First-principles data

formula & space group & functional & volume per atom [A^3/atom] \\
\hline
ordered Sr₀.₅Ca₀.₅ & P4/mmm & PET-OMAD-S (machine-learned potential) & 45.9 \\